Ba2ZnGe (P21/m); r2SCAN meta-GGA; total solar absorptance of an opaque surface: 56 %; daylight transmission at 10 nm thickness: 35 %; width of the energy range where the principal components of Re ε differ in sign: 0.00 eV; average interband contribution to Im(ε) in the 800–2500 nm range: 17